Computed values

- SrCaO4 in #12: SevenNet-0+D3(BJ) (machine-learned potential) volume of the unit cell 167.2 Å³, number of formula units Z 2, volume per atom 13.94 Å³